Computed values

At the r²SCAN+rVV10 level, Cs2SiSeS2 (C2/m, #12) shows a volume of the unit cell (24 atoms) of 807.1 Å³ and a volume per atom of 33.63 Å³.
At the r2SCAN level, W4Re3CN2 (P-6m2, #187) shows a conventional cell volume of 121.7 Å³ and a number of formula units Z of 1.
At the r²SCAN+rVV10 level, ZnBeGe2N4 (I-4, #82) shows a unit cell volume (16 atoms) of 162.7 Å³ and a volume per atom of 10.17 Å³.
At the PBEsol level, Co2Ag3Al3 (P4/mmm, #123) shows a conventional cell volume (Z = 1) of 112.1 Å³ and a volume per atom of 14.02 Å³.
At the HSE06 level, CsLi3Ta3NbS12 (R-3, #148) shows a conventional cell volume (hexagonal axes) of 1182 Å³ and a number of formula units Z of 3.
According to PBE+D3(BJ), SbB5N6 (P-6m2, #187) has a unit cell volume (Z = 1) of 141.2 Å³.
At the PBE level, ordered Na0.5K0.5Cl (P4/mmm, #123) shows a unit-cell volume (4 atoms) of 113.3 Å³.
According to SCAN, tetragonal Ruddlesden-Popper Sr3Hf2O7 (I4/mmm, #139) has a volume of the conventional unit cell (Z = 2) of 347.4 Å³ and a volume per atom of 14.48 Å³.
According to r2SCAN, RhCu5 (Cmmm, #65) has a volume of the conventional unit cell of 142.8 Å³ and a number of formula units Z of 2.
According to r2SCAN, ordered In0.75Ga0.25P0.75As0.25 (Amm2, #38) has a volume of the unit cell (16 atoms) of 399.7 Å³ and a volume per atom of 24.98 Å³.
At the optB88-vdW level, Cs2AgAlCl6 (Fm-3m, #225) shows a unit cell volume (Z = 4) of 1078 Å³ and a volume per atom of 26.95 Å³.
At the SevenNet-l3i5 (machine-learned potential) level, CdMgTe2 (P4/mmm) shows a conventional cell volume of 111.6 Å³ and a number of atoms in the cell of 4.
According to r2SCAN, Zn3As2 (P42/nmc, #137) has a volume of the unit cell of 811.7 Å³ and a number of formula units Z of 8.
At the r²SCAN+rVV10 level, Na4(AsO4)(OH) (Pnma, #62) shows a unit-cell volume of 531.5 Å³ and a number of atoms in the cell of 44.
According to r²SCAN+rVV10, MgNiIn4 (P4/mmm, #123) has a unit cell volume of 137.6 Å³ and a number of atoms in the cell of 6.
At the r2SCAN level, Na2PtIr2S6 (C2/m) shows a cell volume V (Z = 2) of 429.7 Å³.
At the r²SCAN+SOC level, MoRh2Si (P4/mmm, #123) shows a cell volume of 54.17 Å³ and a number of formula units Z of 1.
At the HSE06 level, Ti2NbMoN2 (Imm2) shows a unit cell volume of 149.2 Å³, a number of formula units Z of 2 and a volume per atom of 12.43 Å³.
At the PW91 level, TiW4 (C2/m) shows a cell volume V (10 atoms) of 161.6 Å³.
According to PBEsol, TiVGe (P4/nmm) has a cell volume (Z = 2) of 87.80 Å³ and a volume per atom of 14.63 Å³.
According to r²SCAN+D4, NbSeCl (C2/m, #12) has a unit cell volume of 268.6 Å³, a number of atoms in the cell of 12 and a volume per atom of 22.38 Å³.
According to PBEsol+U, Dy2CuAu (Fm-3m, #225) has a volume of the unit cell of 342.6 Å³ and a number of formula units Z of 4.
At the r2SCAN level, V2GeC (P63/mmc, #194) shows a unit cell volume (Z = 2) of 93.84 Å³.
At the SevenNet-l3i5 (machine-learned potential) level, CuCoNi2 (F-43m, #216) shows a cell volume V (16 atoms) of 176.0 Å³.
At the r²SCAN+rVV10 level, AuICl4 (C2/c, #15) shows a unit cell volume of 738.2 Å³, a number of atoms in the cell of 24 and a volume per atom of 30.76 Å³.
At the PET-OMat-S (machine-learned potential) level, Ga4PNSb2 (I-4, #82) shows a unit-cell volume (Z = 2) of 347.2 Å³.
At the PET-MAD-S 1.6 (machine-learned potential) level, HfTiN2 (R3m, #160) shows a conventional cell volume (hexagonal axes) of 159.7 Å³ and a number of formula units Z of 3.
At the r²SCAN+rVV10 level, SrPb4S5 (Immm, #71) shows a unit cell volume of 529.4 Å³ and a number of atoms in the cell of 20.
According to r²SCAN+rVV10, RbKNa (Imma) has a volume of the unit cell of 803.5 Å³, a number of atoms in the cell of 12 and a volume per atom of 66.96 Å³.
At the PBEsol level, V12Ga2NiPd (Fm-3, #202) shows a conventional cell volume of 831.5 Å³ and a number of formula units Z of 4.
According to PBEsol, RbAcTe2 (P63/mmc, #194) has a cell volume of 336.5 Å³, a number of atoms in the cell of 8 and a volume per atom of 42.06 Å³.
According to SevenNet-0 (machine-learned potential), CsSrF3 (R-3c, #167) has a unit-cell volume (hexagonal axes) of 670.7 Å³ and a number of formula units Z of 6.